When InSbS (C2/m) is calculated with r2SCAN+rVV10, the C46 is -0.6 GPa.

We ran DFT-r2SCAN on tetragonal Ca2NiPt4Si3 (P-4m2) and found that its Ca 3d partial density of states at the Fermi level per eV per Ca atom is 0.35, its Ni 3d partial density of states at the Fermi level per eV per Ni atom is 1.64, its Pt 5d partial density of states at the Fermi level per eV per Pt atom is 0.48 and its Si 3p partial density of states at the Fermi level per eV per Si atom is 0.54.